DFT results

r²SCAN gives Ir2AgGa2 [P4/mbm] an avg. Bader charge (Ir) of -0.83 e, an avg. Bader charge (Ag) of 0.16 e and an avg. Bader charge (Ga) of 0.74 e. r2SCAN+rVV10 with HSE06 band edges gives trigonal CaZn2P2(0001) covered by cubic YPd3(100) (remark: this method failed a lab check: a barrier's change between two metals on one substrate) a Schottky barrier height for electrons of 1.01 eV and a Schottky barrier height for holes of 0.484 eV. r2SCAN+rVV10 predicts that AuPd2AgF8 [No. 2] has an elastic tensor component C11 of 75.0 GPa, an elastic tensor component C12 of 55.5 GPa, an elastic tensor component C13 of 57.5 GPa, an elastic tensor component C22 of 85.1 GPa, an elastic tensor component C23 of 56.0 GPa and an elastic tensor component C33 of 78.0 GPa. r²SCAN gives Ti3Cu2P6TeO24 [No. 146] a Bader volume averaged over Cu sites of 13.9 Å^3, a Bader volume averaged over Ti sites of 6.8 Å^3, a Bader volume averaged over P sites of 2.8 Å^3, a Bader volume averaged over Te sites of 13.2 Å^3 and a Bader volume averaged over O sites of 15.5 Å^3. r2SCAN+rVV10 gives tetragonal BaCu2O2(001) deposited on tetragonal LaCuOSe(102) a work of separation of 1.17 J m-2, a d_min (film–substrate) of 1.89 Å and an interface dipole (ID) of -1.88 eV. r2SCAN with HSE06 band edges predicts that Ce on Cd's site in Cd2OSe [I-42d] (in the growth that favours it most) (remark: further charges may be stable) has a defect formation energy at mid-gap of 0.74 eV. r2SCAN+rVV10 with HSE06 band edges gives Te on Se's site in tetradymite-type Bi2Te2Se [R-3m] (in the growth that favours it most) a formation energy in the 0 charge state with the Fermi level at the valence band maximum of 0.15 eV. r²SCAN predicts that Sr6FeC2N7 [No. 18] has a Pugh ratio (K/G) of 2.11, a longitudinal sound velocity vL of 4.91 km s⁻¹, a shear sound velocity of 2.64 km s⁻¹, an average elastic wave velocity vm of 2.95 km s⁻¹, a Debye temperature TD of 338 K and a κ_min of 0.84 W/m·K. r²SCAN predicts that Ca2SrTeO6 [No. 148] has an avg. Bader charge (Sr) of 1.61 e, an avg. Bader charge (Ca) of 1.61 e, an avg. Bader charge (Te) of 3.43 e and an avg. Bader charge (O) of -1.38 e. r²SCAN gives ZnSc3N [No. 167] a 3d orbital population per Sc atom (occupied states) of 1.9, a band center ε_3d − EF of occupied Sc states of -1.90 eV, a 3d orbital population per Zn atom (occupied states) of 9.9, a band center ε_3d − EF of occupied Zn states of -6.88 eV, a 2p orbital population per N atom (occupied states) of 4.3 and a band center ε_2p − EF of occupied N states of -4.30 eV. r2SCAN+SOC predicts that AuCs3Ge4 [No. 59] has a valence-band spin-splitting energy of 0.00 meV, a spin-splitting coefficient αVB of 0.00 eV Å, a conduction-electron spin splitting of 0.00 meV and a conduction-band spin-splitting constant α of 0.00 eV Å. r2SCAN+rVV10 predicts that a-Si24.5Zn13.2O62.3 (remark: a learned potential made the glass) has a ⟨Z*⟩ of O of -1.69 e, a ⟨Z*⟩ of Si of 3.21 e and a ⟨Z*⟩ of Zn of 1.99 e. r²SCAN predicts that Zr5Sb3P [P63/mcm] has a principal EFG component Vzz at the Sb site of 13.5 ×10²¹ V/m², an asymmetry parameter of the electric field gradient at Sb of 0.43, a magnitude of the Sb quadrupole coupling constant of 177 MHz, a highest NQR transition frequency for Sb of 51.3 MHz, a principal EFG component Vzz at the P site of 0.72 ×10²¹ V/m² and an asymmetry parameter of the electric field gradient at P of 0.00. r2SCAN+rVV10 gives LaAuSn [P63mc] an atomic volume of 25.9 Å^3/atom. r2SCAN+rVV10 predicts that tetragonal CoPt(101) deposited on rhombohedral CrBr3(0001) has a d_min (film–substrate) of 2.71 Å and an interface dipole (ID) of -0.09 eV. r2SCAN+rVV10 gives In3Te4 [R-3m] an energy cost of the most favourable interchange of two atoms of different species of 1.77 eV.